Compound  Space group  Theory  Remark  Result
UFe2In  Fm-3m  MS0  doubtful  conventional cell volume (16 atoms) 261.1 Å³; volume per atom 16.32 Å³
tetragonal Cs2ZnCl4  I4/mmm  hybrid DFT (HSE06)  -  cell volume V 446.2 Å³; number of formula units Z 2; volume per atom 31.87 Å³
KTaN2  R-3m  r²SCAN+rVV10  -  unit-cell volume (hexagonal axes) 162.5 Å³; number of atoms in the cell 12
orthorhombic Nb4Cr4Sn  Imm2  PET-OMat-S (machine-learned potential)  -  volume of the conventional unit cell (Z = 2) 283.2 Å³
orthorhombic TiMo  Pmmn  DFT (r2SCAN)  -  unit-cell volume (Z = 4) 128.7 Å³; volume per atom 16.09 Å³
monoclinic Cs2Mg2SnTe4  C2/m  PET-OMAD-S (machine-learned potential)  -  conventional cell volume 660.5 Å³; number of formula units Z 2; volume per atom 36.70 Å³
cubic CoPt7  Fm-3m  DFT (PBEsol)  -  cell volume V 466.6 Å³; number of formula units Z 4; volume per atom 14.58 Å³
hexagonal AlWN2  P63/mmc  SevenNet-l3i5 (machine-learned potential)  -  unit cell volume 79.36 Å³; number of formula units Z 2
hexagonal Ca2PtAuP2  P-6m2  DFT (PBEsol)  -  cell volume (Z = 1) 119.7 Å³; volume per atom 19.94 Å³
orthorhombic As2O3  Ima2  DFT (PBE)  -  unit cell volume (20 atoms) 281.2 Å³
orthorhombic Ca3N2  Pbcn  DFT (r2SCAN)  -  unit cell volume 346.8 Å³; number of formula units Z 4; volume per atom 17.34 Å³
KIF  I4/mmm  r²SCAN+rVV10  -  cell volume 323.3 Å³; number of formula units Z 4
triclinic MnIr7N16  P1  DFT (r2SCAN)  -  unit cell volume 218.2 Å³; number of formula units Z 1; volume per atom 9.090 Å³
trigonal Mg3H4O  P3m1  DFT (r2SCAN)  -  conventional cell volume 87.76 Å³; number of formula units Z 1
orthorhombic Ba3Sr2Ge3  Fmm2  DFT (r2SCAN)  -  conventional cell volume (Z = 8) 2314 Å³; volume per atom 36.16 Å³
orthorhombic CsBF4  Pnma  PET-MAD-S 1.6+D3(BJ) (machine-learned potential)  -  volume of the unit cell (24 atoms) 414.6 Å³; volume per atom 17.28 Å³
orthorhombic ZnSnH6  Imma  DFT (PBE)  -  cell volume V 475.9 Å³; number of atoms in the cell 32
rhombohedral Pb4Sn3Te7  R3m  DFT (r2SCAN)  -  volume of the unit cell (hexagonal axes) 1420 Å³; number of formula units Z 3; volume per atom 33.81 Å³
rhombohedral Sn4SSe3  R-3m  rev-vdW-DF2  -  unit cell volume (hexagonal axes) 664.0 Å³; number of formula units Z 3
tetragonal Li5Cu5Zn6Ga4  I-4  DFT (r2SCAN)  -  unit cell volume (Z = 2) 517.2 Å³
orthorhombic CaNiIr  Imma  DFT (PBEsol)  -  volume of the unit cell (12 atoms) 192.7 Å³
orthorhombic Nb2Se5  Pmm2  MACE-MPA-0 (machine-learned potential)  -  unit cell volume (Z = 2) 377.7 Å³
orthorhombic YCl3  Pmmn  hybrid DFT (HSE06)  -  unit-cell volume (8 atoms) 255.5 Å³
ScAlO3  Pm-3m  DFT (PBE)  -  unit-cell volume (5 atoms) 48.38 Å³